We ran HSE06 on Li2AgCrCl6 (R3) and found that its largest magnitude of the magnetisation integrated over one Cr-centred atomic sphere is 2.79 Bohr magnetons. We ran HSE06 on C10H6Br2Cl2CuF2N2 (P2_1/c) and found that its largest magnitude of the magnetisation integrated over one Cu-centred atomic sphere is 0.66 Bohr magnetons.